DFT results

| formula | space group | functional | result |
|---|---|---|---|
| Ni3Rh2Pt4 | C2/m | DFT-r2SCAN | formation energy relative to the convex hull 37 meV per atom; cohesive energy 5.35 eV/atom; electronic density of states at the Fermi level N(E<sub>F</sub>) 0.99 per eV per atom; bare electronic specific heat coefficient γ 20.88 mJ/(mol K²); density 15.74 g cm⁻³; formation enthalpy with spin-orbit coupling -0.060 eV/atom |
| cubic Nb<sub>6</sub>GaGe | Pm-3 | DFT-r2SCAN | formation energy relative to the convex hull 51 meV per atom; cohesive energy 5.95 eV/atom; electronic density of states at the Fermi level N(E<sub>F</sub>) 1.47 per eV per atom; bare electronic specific heat coefficient γ 27.60 mJ/(mol K²); density 8.49 g cm⁻³ |
| tetragonal SrIrPdSn<sub>2</sub> | P4/nmm | DFT-r2SCAN | formation energy relative to the convex hull 0.0 meV per atom; cohesive energy 4.56 eV/atom; electronic density of states at the Fermi level N(E<sub>F</sub>) 0.51 per eV per atom; bare electronic specific heat coefficient γ 6.00 mJ/(mol K²); density 9.06 g cm⁻³; formation enthalpy with spin-orbit coupling -0.640 eV/atom |
| double perovskite barium zinc tungstate (Ba2ZnWO6) | - | r2SCAN, harmonic, at constant volume | constant-volume heat capacity at 298 K (r2SCAN, harmonic approximation) 204 J/(mol K) |
| TiAs | P63/mmc | DFT-r2SCAN | phonon contribution to the entropy (T = 50 K) 3.0 J/(mol K); phonon contribution to the entropy (T = 100 K) 14.6 J/(mol K); phonon contribution to the entropy (T = 200 K) 38.4 J/(mol K); phonon contribution to the entropy (T = 298 K) 55.8 J/(mol K); phonon contribution to the entropy (T = 600 K) 89.0 J/(mol K); phonon contribution to the entropy (T = 1000 K) 114.2 J/(mol K) |
| orthorhombic TaNb<sub>5</sub>Cd<sub>4</sub> | Cmmm | PBEsol+DMFT | γ 13.52 mJ/(mol K²) |
| Mg2Rh3Ga | P4/mmm | DFT-r2SCAN | formation energy relative to the convex hull 25 meV per atom; cohesive energy 4.39 eV/atom; electronic density of states at the Fermi level N(E<sub>F</sub>) 0.35 per eV per atom; bare electronic specific heat coefficient γ 4.92 mJ/(mol K²); density 8.28 g cm⁻³ |
| rhombohedral Pd<sub>4</sub>Tl<sub>3</sub> | R-3 | PBEsol+DMFT | γ 5.096 mJ/(mol K²) |
| MgTe | Pmmn | r2SCAN+rVV10 | constant-volume heat capacity (Cv, 50 K) 19.4 J/(mol K); constant-volume heat capacity (Cv, 100 K) 32.6 J/(mol K); constant-volume heat capacity (Cv, 200 K) 43.6 J/(mol K); constant-volume heat capacity (Cv, 298 K) 46.8 J/(mol K); constant-volume heat capacity (Cv, 600 K) 49.2 J/(mol K); constant-volume heat capacity (Cv, 1000 K) 49.6 J/(mol K) |
| rhombohedral La<sub>4</sub>ZnIn<sub>2</sub> | R-3m | DFT-r2SCAN | formation energy relative to the convex hull 97 meV per atom; cohesive energy 3.55 eV/atom; electronic density of states at the Fermi level N(E<sub>F</sub>) 0.73 per eV per atom; bare electronic specific heat coefficient γ 12.11 mJ/(mol K²); density 6.09 g cm⁻³ |
| orthorhombic Sr<sub>3</sub>MgCu<sub>3</sub> | Cmcm | DFT-r2SCAN | formation energy relative to the convex hull 66 meV per atom; cohesive energy 2.70 eV/atom; electronic density of states at the Fermi level N(E<sub>F</sub>) 0.46 per eV per atom; bare electronic specific heat coefficient γ 7.63 mJ/(mol K²); density 4.20 g cm⁻³ |
| stannite Cu<sub>2</sub>CdGeTe<sub>4</sub> | - | r2SCAN+rVV10 | constant-volume heat capacity (Cv, 50 K) 88.0 J/(mol K); constant-volume heat capacity (Cv, 100 K) 150.4 J/(mol K); constant-volume heat capacity (Cv, 200 K) 184.8 J/(mol K); constant-volume heat capacity (Cv, 298 K) 192.8 J/(mol K); constant-volume heat capacity (Cv, 600 K) 197.6 J/(mol K); constant-volume heat capacity (Cv, 1000 K) 199.2 J/(mol K) |